DFT results

At the r2SCAN+rVV10 level, triclinic In(IO3)2(OH)·H2O (#2) shows a volume of the conventional unit cell of 348.9 Å³ and a number of atoms in the cell of 28.

According to r2SCAN meta-GGA, triclinic GaNi5Ti6 (#2) has a volume of the conventional unit cell of 165.4 Å³ and a number of atoms in the cell of 12.

According to r2SCAN meta-GGA, MgSn2Br6 (P-31m) has a volume of the conventional unit cell of 284.2 Å³ and a number of formula units Z of 1.

According to r2SCAN meta-GGA, GaAlAsBi (P3m1) has a volume of the conventional unit cell (Z = 1) of 108.4 Å³.